DFT (r2SCAN) run on Co2IrNi2 (C2/m) finished: L* = 84, CIELAB a* (+ red, − green) = 1, CIELAB b* = 1, chroma (C*ab) = 1
DFT (r2SCAN) run on EuCu5In (R-3m) finished: elastic tensor component C11 = 145 GPa, elastic tensor component C12 = 77.0 GPa, elastic tensor component C13 = 63.3 GPa, elastic tensor component C33 = 178 GPa, elastic tensor component C44 = 37.1 GPa, elastic tensor component C14 = -4.7 GPa